DFT results

B1 Nb2 Ru6 in Fm$\bar{3}$m
functional: DFT (r2SCAN)
elastic tensor component C$_{11}$: 435 GPa
elastic tensor component C$_{12}$: 217 GPa
elastic tensor component C$_{44}$: 170 GPa

F2 Mn1 Ni1 O2 in P2/c, (110) slab, outermost layer F, subsurface O, from the bulk band edges
functional: hybrid DFT (HSE06)
surface ionization potential (IP): 8.4 eV

Al1 B1 P2 in R3m, uniaxial strain ε = -1% along [0001]
functional: hybrid DFT (HSE06)
calculated band gap: 1.4 eV

Mo9 Se11 in P6$_3$/m, 600 K
functional: DFT (r2SCAN)
remark: metallic, and in good metals electrons carry most of the heat; the lattice part leaves out scattering by electrons, so may be too high
κ$_{ph}$: 1.1 W m-1 K-1
lattice thermal conductivity κ$_l$ in the absence of isotopic disorder: 1.1 W m-1 K-1
κ$_{lat}$ (grain size 100 nm): 0.82 W m-1 K-1
lattice contribution to the thermal diffusivity: 0.64 mm²/s
isochoric heat capacity Cv: 1.69 MJ/(m³ K)
mode-heat-capacity-weighted average anharmonic linewidth as a percentage of frequency: 3.6